{"formula": "HI", "sg": "Pnma", "xc": "PBEsol+D3(BJ)", "cell volume [Å³]": 187.9, "number of formula units Z": 4, "volume per atom [Å³]": 23.49}
{"formula": "antiperovskite Cr3PtN", "xc": "hybrid DFT (HSE06)", "remark": "not the ground state; doubtful", "volume of the conventional unit cell (5 atoms) [Å³]": 54.52, "volume per atom [Å³]": 10.90}
{"formula": "BaPBiO6", "sg": "P312", "xc": "r²SCAN0+SOC", "cell volume V (9 atoms) [Å³]": 128.3, "volume per atom [Å³]": 14.25}
{"formula": "La3GaAl4O12", "sg": "Cm", "xc": "DFT (r2SCAN)", "volume of the conventional unit cell [Å³]": 528.7, "number of formula units Z": 2, "volume per atom [Å³]": 13.22}